Computed values

At the GGA-PBE level, Rh3SnB (P4/mbm) shows a magnetic moment of 0.00 μB per formula unit.
At the rMS-RPBEl level, IrCrO4 (Cmmm, no. 65) shows a total magnetic moment of 1.59 μB per formula unit.